First-principles data

| compound | space group | case | theory | surface energy [J m-2] |
|---|---|---|---|---|
| C2 V5 | P1̄ | (010) slab | r²SCAN | 3.05 |
| LaMg3Ir | P21/m | (10-1) surface | r²SCAN | 0.81 |
| L21 Zr₂TiAl | - | (110) slab, 9.5 Å film | GGA-PBEsol | 1.74 |
| Zr5NiSn3 | P63/mcm | (10-12) surface, no spin | GGA-PBEsol | 1.71 |